Simulation summary

LaYO2Te [I4mm] by r2SCAN -> volume 21 Å³ per atom
Y2CuZn4Ga3 [P-4m2], -1% biaxial strain in the (100) plane by HSE06 -> volume 18 Å³ per atom
Ni5Cu7 [P3m1, No. 156] by PBEsol -> volume 11 Å³ per atom
YScIn2N4 [P4/mmm, No. 123] by PBEsol -> volume 13 Å³ per atom
FeTaCSe2 [P3m1, No. 156] by HSE06+D3(BJ) -> volume 15 Å³ per atom
Ni2Pd3Cu2Au [P4mm, No. 99] by r2SCAN -> volume 13 Å³ per atom
MgZnPb4Sn2Se4S4 [Pm] by PET-MAD-S 1.6 (machine-learned potential) -> volume 27 Å³ per atom
Hg2SeS [I-42d] by r2SCAN -> volume 28 Å³ per atom